[MACE-MPA-0 (machine-learned potential)] monoclinic silicon (#12): unit cell volume = 339.2 Å³, number of atoms in the cell = 16